First-principles data

formula; symmetry; theory; remark; result
In2BP2Sb; P3m1; HSE; -; lowest ω_opt(Γ) (< 0 if imaginary) 30.58 cm⁻¹
cubic VRuAgZn; F-43m, cubic; MACE-MPA-0 (machine-learned potential); -; lowest ω_opt(Γ) (< 0 if imaginary) 129.6 cm⁻¹
tetragonal Ti₂Ir; I4/mmm, tetragonal; BEEF-vdW; -; lowest ω_opt(Γ) (< 0 if imaginary) 170.4 cm⁻¹
hexagonal BaAuSn; P-6m2, hexagonal; GGA-PBEsol; doubtful: it relaxed to a cell whose proportions differ from the given one's by over 8%; lowest ω_opt(Γ) (< 0 if imaginary) 72.79 cm⁻¹
B33 ZrPd; -; SOGGA; -; lowest ω_opt(Γ) (< 0 if imaginary) 108.4 cm⁻¹
tetragonal ordered AlP₀.₂₅As₀.₇₅; P-4m2, tetragonal; r²SCAN; -; "lowest ω_opt(Γ) (< 0 if imaginary) 90.09 cm⁻¹; directionally averaged lattice thermal conductivity κ_L at room temperature 59.18 W m-1 K-1; in-plane (⊥ c) lattice thermal conductivity at room temperature 63.86 W m-1 K-1; phonon thermal conductivity along the c-axis at room temperature 49.82 W m-1 K-1; orientation-averaged phonon thermal conductivity at room temperature for isotopically pure material 59.18 W m-1 K-1"
monoclinic In₂Al₂N₃Sb; Pm, monoclinic; GGA-PBEsol; -; lowest ω_opt(Γ) (< 0 if imaginary) 66.44 cm⁻¹
NiAuTe; F-43m; GGA-PBEsol; -; "lowest ω_opt(Γ) (< 0 if imaginary) 100.1 cm⁻¹; electron-phonon interaction constant lambda 0.813; mean free path of electrons at room temperature 3.117 nm"
rhombohedral KIrS₂; R-3m, rhombohedral; MACE-MPA-0 (machine-learned potential); -; lowest ω_opt(Γ) (< 0 if imaginary) 99.78 cm⁻¹
tetragonal CdSiAs₂; P-4m2, tetragonal; PET-OMAD-S (machine-learned potential); -; "lowest ω_opt(Γ) (< 0 if imaginary) 59.97 cm⁻¹; directionally averaged lattice thermal conductivity κ_L at room temperature 8.814 W m-1 K-1; in-plane (⊥ c) lattice thermal conductivity at room temperature 9.709 W m-1 K-1; phonon thermal conductivity along the c-axis at room temperature 7.023 W m-1 K-1; orientation-averaged phonon thermal conductivity at room temperature for isotopically pure material 9.013 W m-1 K-1"
tetragonal YZrZn₂; P4/mmm, tetragonal; SevenNet-0 (machine-learned potential); -; lowest ω_opt(Γ) (< 0 if imaginary) 90.17 cm⁻¹
orthorhombic Sc₂HfTe₄; Cmmm, orthorhombic; r²SCAN; -; lowest ω_opt(Γ) (< 0 if imaginary) 38.54 cm⁻¹